Simulation summary

* MnNi4Zn3(101) surface (I4/mmm), slab: large: RPBE adsorption energy of H by RPBE -0.559 eV, adsorption energy of CO by RPBE -1.08 eV, adsorption energy of H less that of CO by RPBE 0.52 eV